SrCaSb4 (space group P-1) (+1% biaxial strain in the (001) plane) was studied in mBEEF, where its volume per atom equals 31.2 Å^3/atom.

orthorhombic Sr3GaN3 (space group Pnma, no. 62) was studied in r2SCAN meta-GGA, where its b-axis hole mass m_h,b equals 0.71 m0, its effective mass of holes in the c direction equals 7.2 m0 and its m*_h,a equals 7.8 m0.

monoclinic Zn(IO3)2 (space group P2_1, no. 4) was studied in r2SCAN meta-GGA, where its E above hull equals 0.0 meV atom⁻¹, its cohesive energy (E_coh) equals 2.96 eV/atom, its crystallographic density D_x equals 5.15 g cm⁻³ and its E_form (SOC) equals -0.612 eV/atom. In the lab, Zn(IO3)2 (phase not stated) shows a density of 5.063 g/cm³ (278 K).

trigonal TlGeIO6 (space group P312, no. 149) was studied in HSE06 hybrid DFT, where its computed band-gap energy equals 3.00 eV.

Within r²SCAN+rVV10 with HSE06 band edges, a Li atom occupying a Mg lattice site (Li(Mg)) in monoclinic Mg3TeSe2 (space group Cc, no. 9) (4a position (0.03, 0.24, 0.5), optimal growth conditions for forming this defect) (remark: further charges may be stable) is found to have a defect formation energy with E_F halfway between the VBM and CBM of 0.49 eV.

Within HSE06 + SOC, the InAs/Al0.8125Ga0.1875As0.1875Sb0.8125 interface, pseudomorphic on InAs(110) is found to have a CBO (Al0.8125Ga0.1875As0.1875Sb0.8125 relative to InAs) of 1.334 eV, a VBO (InAs relative to Al0.8125Ga0.1875As0.1875Sb0.8125) of -0.204 eV, a computed band gap of InAs of 0.300 eV and a computed band gap of Al0.8125Ga0.1875As0.1875Sb0.8125 of 1.430 eV.

Within r2SCAN meta-GGA, TiTa3V8 (space group P3m1) is found to have a Fermi-level DOS including spin-orbit effects of 1.18 per eV per atom and a SOC-corrected cohesive energy of 5.43 eV/atom.

trigonal RbCrW2O8 (space group P-3m1, no. 164) was studied in r²SCAN+U, where its W–O nearest-neighbor distance equals 1.74 Å, its Cr–O nearest-neighbor distance equals 1.96 Å and its Rb–O nearest-neighbor distance equals 3.01 Å.

Within r²SCAN+rVV10, TlSbSe2 (space group P21/m) is found to have a Sb–Se nearest-neighbor distance of 2.59 Å and a Tl–Se nearest-neighbor distance of 3.02 Å.

Within r2SCAN meta-GGA, orthorhombic UFeSi (space group Pnma, no. 62) (remark: the magnetic order is undecided) is found to have a net magnetization of 0.18 μB/atom.

tetragonal Pd4PtCu5 (space group P4/mmm, no. 123) was studied in r2SCAN meta-GGA, where its volume per atom equals 13.3 Å^3/atom.

Within r2SCAN meta-GGA, tetragonal ZrCo2Ga5 (space group I4/mmm, no. 139) (remark: metallic, and in good metals electrons carry most of the heat) is found to have a B/G of 1.63, a compressional wave velocity of 5.32 km/s, a shear-wave speed c_s of 3.09 km/s, a Debye-averaged speed of sound of 3.43 km/s, a θ_Debye of 419 K and a minimum lattice contribution to the thermal conductivity of 1.1 W/mK.

Within r2SCAN meta-GGA, trigonal HgScPuO6 (space group P-31c, no. 163) is found to have a computed band-gap energy of 1.30 eV.

tetragonal Ir4Rh3 (space group I4/mmm, no. 139) was studied in MACE-MPA-0 (machine-learned potential), where its lowest zone-center optical phonon frequency (negative if imaginary) equals 70.57 cm-1.

Ti2Pd9Zn (space group P4/mmm) was studied in r2SCAN meta-GGA, where its abs(C_Q) for Zn equals 2.29 MHz and its maximum zinc nuclear quadrupole resonance (NQR) frequency equals 0.688 MHz.

Within r2SCAN meta-GGA, tetragonal LaNiCuSn2 (space group P4/nmm, no. 129) is found to have a CIELAB lightness L* of 77, a color coordinate a* of 1, a CIELAB b* of 8 and a C*_ab of 8.

A H interstitial defect (H(i)) in tetragonal ordered W0.5Mo0.5B (space group I4_1md, no. 109) was studied in r2SCAN meta-GGA, where its binding energy (BE) of one additional H atom equals -1.56 eV, its ΔV_rel(H_i) equals 2.8 Å^3 and its net spin moment change of the simulation cell after inserting one hydrogen atom equals 0.00 μ_B.

tetragonal FeAg8 (space group I4/mmm, no. 139) was studied in EAM (force field), where its volume per atom equals 16.6 Å^3/atom.

Within r2SCAN meta-GGA, orthorhombic RbCuHfSe2S (space group Cmcm, no. 63) is found to have an E above hull of 0.0 meV atom⁻¹, a cohesive energy (E_coh) of 4.53 eV/atom, a crystallographic density D_x of 5.97 g cm⁻³ and an E_form (SOC) of -1.361 eV/atom.

Within r²SCAN+rVV10, amorphous Si57Ca22Al21 oxynitride with 21% N (remark: a learned potential made the glass) is found to have a mean Born effective charge of aluminum of 2.69 e, a mean Born effective charge of calcium of 2.38 e, a mean Born effective charge of nitrogen of -2.11 e, a mean Born effective charge of oxygen of -1.81 e and a mean Born effective charge of silicon of 3.09 e.

Within r2SCAN meta-GGA, the (101) surface of tetragonal Zn2PI (space group I-42d, no. 122) is found to have a surface energy of 0.35 J m⁻².

Within r2SCAN meta-GGA, orthorhombic Y4Pd3Ag (space group Pmm2, no. 25) is found to have a bare plasma frequency ω_pl of 4.16 eV, a root-mean-square Fermi velocity of 4.85 ×10⁵ m/s, a resistivity–mean free path product (ρλ) of 14.9 ×10⁻¹⁶ Ω m², a lowest free-carrier plasma energy of 3.14 eV, a maximum Drude plasma frequency of 4.99 eV and a best-axis ρλ of 10.8 ×10⁻¹⁶ Ω m².

Within r²SCAN+rVV10, La3TaO7 (001) (Cmcm) on top of CdZnTe2 (100) (P-4m2) [zincblende (110)] is found to have a shortest nearest-neighbour distance across the interface of 2.21 Å.

An O atom occupying an As lattice site (O(As)) in orthorhombic BeSnAsP (space group I2_12_12_1, no. 24) (growth conditions most conducive to defect formation) was studied in r²SCAN with HSE06 band edges, where its defect formation energy with E_F halfway between the VBM and CBM equals 3.22 eV.

Within HSE06 hybrid DFT, C9H10NO12Tb (space group P-1) (remark: 4f levels left out) is found to have a computed smallest direct gap of 4.74 eV.

Co2Pt3 (space group I4/mmm) was studied in r²SCAN + SOC, where its spin-only magnetisation equals 0.89 T.

Within r²SCAN+SOC, tetragonal Cd2SnSiBi4 (space group I-4, no. 82) (remark: doubtful: it includes the strain energy of another functional's geometry) is found to have a formation energy of 0.14 eV/atom.

Within DFT (PBEsol), tetragonal HfPdGe2 (space group P4/mmm, no. 123) is found to have a lowest zone-center optical phonon frequency (negative if imaginary) of 65.34 cm-1.

Within r²SCAN+U+rVV10, cubic K4MnCl6 (space group Im-3m, no. 229) is found to have a bulk elastic modulus of 16 GPa.

Within r²SCAN+D3(BJ)-ATM, orthorhombic YSn (space group Cmcm, no. 63) is found to have a N(E) within ~0.2 eV of E_F of 0.497 states/eV per atom and a mean Fermi velocity ⟨v_F⟩ of 5.083 10⁵ m/s.

Within HSE06 hybrid DFT, β-SbO2 is found to have a computed band-gap energy of 3.51 eV. Experimentally, SbO2 (phase not stated) has an optical gap of 2.95 eV (UV spectroscopy).

hexagonal PrAuSn (space group P6_3mc, no. 186) was studied in r2SCAN meta-GGA, where its single-crystal elastic constant C11 equals 147 GPa, its single-crystal elastic constant C12 equals 70.6 GPa, its single-crystal elastic constant C13 equals 53.5 GPa, its single-crystal elastic constant C33 equals 95.4 GPa and its single-crystal elastic constant C44 equals 52.9 GPa.